{"compound": "YAlN2", "space_group": "I-42d", "method": "MACE-MPA-0 (machine-learned potential)", "conventional cell volume (16 atoms) [Å³]": 207.9}
{"compound": "Cd2TeSe", "space_group": "P-4m2", "method": "DFT-PBEsol", "conventional cell volume [Å³]": 125.3, "number of atoms in the cell": 4}
{"compound": "NaAlGe", "space_group": "F-43m", "method": "DFT (LDA)", "conventional cell volume (Z = 4) [Å³]": 241.9}
{"compound": "Sn2S3Se", "space_group": "P1", "method": "PET-MAD-S 1.6 (machine-learned potential)", "conventional cell volume [Å³]": 174.2, "number of atoms in the cell": 6}